Computed values

| Crystal | Space group | Theory | Volume per atom [A^3/atom] |
|---|---|---|---|
| Br6Na2PbSr | R3 | WC | 33.3 |
| Ta4C3Si | Pmm2 | PBEsol | 12.7 |